DFT results

With r²SCAN+U, we obtain for LiMn3(HSeO3)6(SeO3)2 in R-3 a highest phonon frequency of 3090 cm-1, a highest longitudinal phonon frequency at gamma of 3090 cm-1, a mean phonon frequency of 553 cm-1, a Debye temperature of the mean phonon frequency of 1062 K, a widest phonon gap of 1697 cm-1 and a zero point energy of 102.9 meV/atom.
Calculations on YTlTe2 in R-3m with r²SCAN+rVV10 yield a highest phonon frequency of 195 cm-1, a highest longitudinal phonon frequency at gamma of 195 cm-1, a mean phonon frequency of 90 cm-1, a Debye temperature of the mean phonon frequency of 172 K, a widest phonon gap of 0 cm-1 and a zero point energy of 16.7 meV/atom.
Calculations on CdIn2S4 (cadmium indium sulfide) in Fd-3m with r2SCAN meta-GGA yield a highest phonon frequency of 358 cm-1, a mean phonon frequency of 187 cm-1, a Debye temperature of the mean phonon frequency of 358 K, a widest phonon gap of 20 cm-1, a zero point energy of 34.7 meV/atom and an isochoric specific heat at 298 K of 0.342 J/(g K). Experiment gives CdIn2S4 (Fd-3m) a Debye temperature of 480 K (200 K, calorimetric, effective value from heat capacity at this temperature).
Calculations on CdVO3 in Pnma with r²SCAN+U yield a highest phonon frequency of 947 cm-1, a highest longitudinal phonon frequency at gamma of 946 cm-1, a mean phonon frequency of 353 cm-1, a Debye temperature of the mean phonon frequency of 677 K, a widest phonon gap of 145 cm-1 and a zero point energy of 65.7 meV/atom.
Calculations on pure-silica chabazite (silicon dioxide) with r2SCAN meta-GGA yield a highest phonon frequency of 1243 cm-1, a mean phonon frequency of 564 cm-1, a Debye temperature of the mean phonon frequency of 1083 K, a widest phonon gap of 237 cm-1, a zero point energy of 105.0 meV/atom and an isochoric specific heat at 298 K of 0.735 J/(g K). When SiO2 (amorphous) is measured, the Debye temperature is 494 K (from elastic constants, Spectrosil fused silica, sound velocities).
Calculations on cristobalite-type germanium oxide in P4_12_12 with r2SCAN meta-GGA yield a highest phonon frequency of 963 cm-1, a highest longitudinal phonon frequency at gamma of 963 cm-1, a mean phonon frequency of 428 cm-1, a Debye temperature of the mean phonon frequency of 820 K, a widest phonon gap of 231 cm-1 and a zero point energy of 79.5 meV/atom. Measurements on GeO2 (amorphous) find a Debye temperature of 309 K (low-temperature limit).
Calculations on Ruddlesden–Popper Ta2SrLi2O7 in Cmcm with r2SCAN meta-GGA yield a highest phonon frequency of 923 cm-1, a mean phonon frequency of 348 cm-1, a Debye temperature of the mean phonon frequency of 667 K, a widest phonon gap of 7 cm-1, a zero point energy of 64.6 meV/atom and an isochoric specific heat at 298 K of 0.404 J/(g K).
With r²SCAN+rVV10, we obtain for BiRbTe2 in R-3m a highest phonon frequency of 144 cm-1, a highest longitudinal phonon frequency at gamma of 144 cm-1, a mean phonon frequency of 78 cm-1, a Debye temperature of the mean phonon frequency of 150 K, a widest phonon gap of 0 cm-1 and a zero point energy of 14.6 meV/atom.
With r2SCAN meta-GGA, we obtain for La5Ti2O12 in C2/m (remark: has imaginary modes; may be too low, without LO-TO splitting) a highest phonon frequency of 637 cm-1.
Calculations on ZrSe2S in P21/m with r²SCAN+rVV10 yield a highest phonon frequency of 356 cm-1, a highest longitudinal phonon frequency at gamma of 356 cm-1, a mean phonon frequency of 180 cm-1, a Debye temperature of the mean phonon frequency of 346 K, a widest phonon gap of 8 cm-1 and a zero point energy of 33.6 meV/atom.
With r2SCAN meta-GGA, we obtain for AlInO3 in Pnma a highest phonon frequency of 759 cm-1, a highest longitudinal phonon frequency at gamma of 759 cm-1, a mean phonon frequency of 402 cm-1, a Debye temperature of the mean phonon frequency of 771 K, a widest phonon gap of 0 cm-1 and a zero point energy of 74.8 meV/atom.
With r2SCAN meta-GGA, we obtain for Cu2Lu2O5 in Pna2_1 a highest phonon frequency of 642 cm-1, a mean phonon frequency of 310 cm-1, a Debye temperature of the mean phonon frequency of 595 K, a widest phonon gap of 30 cm-1, a zero point energy of 57.7 meV/atom and an isochoric specific heat at 298 K of 0.326 J/(g K).